Simulation summary

Crystal  Symmetry  Method  Result
tetragonal ordered In₀.₅Ga₀.₅P₀.₅As₀.₅  P4̄m2, no. 115  PET-MAD-S 1.6 (machine-learned potential)  conventional cell volume (8 atoms) 193.7 Å³
ZrSnS3  Pnma  optB88-vdW  unit-cell volume (20 atoms) 485.0 Å³
β-YF₃  -  r2SCAN0  volume of the unit cell 188.8 Å³; number of atoms in the cell 16
trigonal RbLiZnF₆  P312, no. 149  PBEsol  cell volume 139.2 Å³; number of formula units Z 1; volume per atom 15.47 Å³
monoclinic Ga₂TeSe  Pm, no. 6  LDA  conventional cell volume 212.4 Å³; number of formula units Z 2
orthorhombic TiPt₅  Cmmm, no. 65  HSE06  unit cell volume 180.0 Å³; number of formula units Z 2; volume per atom 15.00 Å³
hexagonal LiSrP  P6̄m2, no. 187  r2SCANh  cell volume V 67.32 Å³; number of formula units Z 1
TiSi2N4  Pbca  r2SCAN  cell volume 585.2 Å³; number of atoms in the cell 56
orthorhombic Ba₂SmGaS₅  Ima2, no. 46  r2SCAN  unit cell volume 908.6 Å³; number of formula units Z 4
monoclinic CsLiPdO₂  C2/m, no. 12  HSE06  cell volume 370.5 Å³; number of atoms in the cell 20; volume per atom 18.52 Å³
cubic Cs₂HfBr₆  -  HSE06  cell volume V 1385 Å³; number of formula units Z 4
orthorhombic MgPdGa  Pnma, no. 62  r2SCAN  volume of the conventional unit cell (Z = 4) 197.3 Å³
tetragonal YSc₂AlC  P4/mmm, no. 123  PBEsol  cell volume V 97.19 Å³; number of atoms in the cell 5
orthorhombic Al₁₁InP₂Sb₁₀  Amm2, no. 38  MACE-MPA-0+D3(BJ) (machine-learned potential)  volume of the unit cell (Z = 2) 1326 Å³
rhombohedral Zr₂Ru₃Si  R3̄m, no. 166  N12  conventional cell volume (hexagonal axes, 18 atoms) 283.8 Å³; volume per atom 15.77 Å³
trigonal ordered W₁.₅Mo₁.₅AlC₂  P3̄m1, no. 164  PET-OMat-S (machine-learned potential)  unit-cell volume (12 atoms) 149.6 Å³
Ag2SnTeSe2  Cmc21  HSE06+D3  volume of the conventional unit cell 680.2 Å³; number of formula units Z 4
trigonal ordered Ge₀.₂₅Sn₀.₇₅S₀.₇₅Se₁.₂₅  P3m1, no. 156  rev-vdW-DF2  cell volume 289.9 Å³; number of atoms in the cell 12
Ca6Te2Se3  C2/m  HSE06  unit cell volume (22 atoms) 670.1 Å³; volume per atom 30.46 Å³
monoclinic ordered CdAs₀.₅P₁.₅  C2, no. 5  LDA  cell volume V 263.3 Å³; number of atoms in the cell 12; volume per atom 21.94 Å³
monoclinic Al₃SbSe₄  P2₁/m, no. 11  r2SCAN+rVV10  unit cell volume 428.2 Å³; number of formula units Z 2
hexagonal YCuAl  P6̄2m, no. 189  r2SCAN  volume of the conventional unit cell (Z = 3) 171.2 Å³
TaSn2PtTe8  P3m1  rev-vdW-DF2  unit cell volume (Z = 1) 346.3 Å³
Sc2TaCo3  P4/mmm  PBEsol  volume of the conventional unit cell (6 atoms) 87.24 Å³; volume per atom 14.54 Å³
orthorhombic MoAl₂B₂  Imm2, no. 44  PBEsol  conventional cell volume 123.7 Å³; number of atoms in the cell 10
orthorhombic Ta₄Nb₂As₃  Amm2, no. 38  PBE  cell volume (18 atoms) 324.7 Å³
tetragonal Y₂CoNi  P4/mmm, no. 123  r2SCAN  unit cell volume (4 atoms) 77.27 Å³
chalcopyrite CuAlS2  I-42d  r2SCAN+rVV10  unit-cell volume (16 atoms) 290.9 Å³
cubic perovskite PbZrO₃  -  SCAN  unit cell volume 71.35 Å³; number of formula units Z 1
orthorhombic SrCaMgP₂  Cmc2₁, no. 36  PET-OMat-S (machine-learned potential)  unit cell volume 503.1 Å³; number of formula units Z 4
monoclinic BaMg₁₁Au  C2/m, no. 12  r2SCAN  volume of the unit cell 627.9 Å³; number of formula units Z 2
chalcopyrite MgSiAs2  I-42d  r2SCAN  cell volume V 374.2 Å³; number of formula units Z 4; volume per atom 23.39 Å³